Simulation summary

TiCuSrH6 (F-43m) was studied in AM05 (remark: doubtful: it includes the strain energy of another functional's geometry), where its ΔHf equals 0.03 eV per atom.
WCoPt6 (C2/m) was studied in DFT-r2SCAN, where its modulus of elasticity in shear equals 101 GPa, its Young's modulus (Y) equals 269 GPa, its transverse contraction ratio equals 0.33, its theoretical density equals 19.7 g/cm³, its bulk modulus B equals 267 GPa and its universal anisotropy index A^U equals 0.81.
AcPdAs (P63/mmc) was studied in DFT-r2SCAN, where its V/N equals 24.2 Å³/atom.
YCoC (P42/mmc) was studied in DFT-r2SCAN, where its ΔHf equals -0.37 eV per atom.
ZnBe3SeTe3 (Pm) ((100)-plane biaxial strain: +2%) was studied in GLLB-SC, where its calculated smallest direct gap equals 2.509 eV.
Within DFT-r2SCAN, Al3CuIr3 (R3m) is found to have a unit cell dimension a of 2.778 angstrom, a unit cell dimension c of 44.31 angstrom, a theoretical density of 12.13 g/cm³, a mean nearest-neighbor separation of 2.591 angstrom, a shortest center-to-vertex distance in the Al coordination polyhedron of 2.554 angstrom and a maximum first-shell bond length around aluminum of 2.782 angstrom.
Within r2SCAN+U, Ba2FeGe2O7 (P-421m) (at 300 K) is found to have an ω at 50% κph accumulation (100 nm grains) of 48 cm^-1 and an ω at 90% κph accumulation (100 nm grains) of 317 cm^-1.
CuCaSrO3 (Imm2) was studied in DFT-HSE06, where its calculated band gap equals 3.22 eV.
langasite-type Zn3La3SbSi2O14 was studied in DFT-r2SCAN, where its calculated lowest direct bandgap including spin-orbit interaction equals 4.06 eV.
Within optB88-vdW, the (100) surface of Pt7ZrSi2 (I4/mmm) (thickness t = 4.0 Å) (remark: doubtful: it includes the strain energy of another functional's geometry) is found to have a specific surface energy of 2.08 J m-2.
Ga9Ni3Sc2 (C2/c) was studied in DFT-r2SCAN, where its calculated band gap equals 0.00 eV.
Within r2SCAN+rVV10 with HSE06 band edges, an O_P center in InRbCs2P2 (Ibam) (remark: further charges may be stable) is found to have a (-/+) thermodynamic transition level above the valence band edge of 1.39 eV and a (-/+) thermodynamic transition level below the conduction band edge of 0.17 eV.
MnBaTeO6 (P312) was studied in r2SCAN+U, where its magnitude of the O quadrupole coupling constant equals 5.66 MHz and its position of the highest-frequency peak in the oxygen NQR spectrum equals 1.51 MHz.
PuAuCsTe3 (P2_1/m) was studied in r2SCAN+rVV10, where its centroid of the occupied Pu 5f PDOS (E_VBM = 0) equals -1.31 eV, its number of electrons in occupied 5s states per Te atom equals 1.7, its centroid of the occupied Te 5s PDOS (E_VBM = 0) equals -10.67 eV, its number of electrons in occupied 5p states per Te atom equals 4.4 and its centroid of the occupied Te 5p PDOS (E_VBM = 0) equals -2.01 eV.
Within DFT-r2SCAN, the (130) surface of Cr9C7N2 (Immm) is found to have an electron work function of 4.30 eV.
the cubic cadmium oxide (100)/tetragonal barium hydride iodide (001) interface was studied in r2SCAN+rVV10, where its interfacial work of separation equals 0.34 J m-2, its minimum interfacial distance equals 3.16 angstrom and its interface dipole Δ equals 0.31 eV.
Ca6Ir5Al7 (P63/mcm) was studied in DFT-r2SCAN, where its unscreened intraband plasma energy equals 2.10 eV, its lowest plasmon frequency equals 15.36 eV, its solar absorptance αs (opaque) equals 46 %, its visible light transmission (VLT) through a 10 nm film equals 30 %, its spectral extent of optical hyperbolicity equals 0.00 eV and its average interband ε₂ between 800 and 2500 nm equals 33.
Within DFT-HSE06, HfCaN2 (P4/nmm) is found to have a V/N of 15.6 Å³/atom.
Within r2SCAN+U, CoCuAg2O4 (P2/m) is found to have an elastic constant C46 of -0.9 GPa.
Ti3HfC2As2 (P3m1) was studied in DFT-r2SCAN, where its imaginary part of the dielectric constant due to interband transitions at 0.5 eV equals 40, its imaginary part of the dielectric constant due to interband transitions at 0.75 eV equals 18, its imaginary part of the dielectric constant due to interband transitions at 1 eV equals 15, its imaginary part of the dielectric constant due to interband transitions at 1.25 eV equals 17, its imaginary part of the dielectric constant due to interband transitions at 1.5 eV equals 18 and its imaginary part of the dielectric constant due to interband transitions at 2 eV equals 16.
Electrons in Na2GeS3 (P2_1/c) was studied in HSE06+SOC, where its thermoelectric power at 900 K and a carrier density of 1e+18 cm⁻³ equals -632 μV/K, its thermoelectric power at 900 K and a carrier density of 1e+19 cm⁻³ equals -436 μV/K, its thermoelectric power at 900 K and a carrier density of 1e+20 cm⁻³ equals -253 μV/K and its thermoelectric power at 900 K and a carrier density of 1e+21 cm⁻³ equals -106 μV/K.
Within optB88-vdW, a Pb_In center (4-fold site) in In2Pt2Sr (P-1) (1 out of 12) is found to have a density of states within about 0.4 eV of the Fermi energy of 0.473 states/eV per atom.
chalcopyrite silver aluminium selenide (uniaxially strained by -1% along [001]) was studied in HLE16, where its average ε∞ equals 4.886 and its long-wavelength refractive index n∞ averaged over polarisation directions equals 2.210. In experiments on unstrained AgAlSe2 (chalcopyrite, I-42d), the refractive index is 2.47.
Ce4Ir3 (I-43d) was studied in DFT-r2SCAN (remark: the magnetic order is undecided), where its site magnetic moment (max.) equals 0.71 Bohr magnetons, its volume magnetization μ0M equals 0.21 T and its absolute value of the spin polarization at EF equals 84 %.